Q: What does optB86b-vdW give for SnBi₄Te₇ (P3̄m1, #164)?
A: The total spin moment is 0.00 μB/formula unit.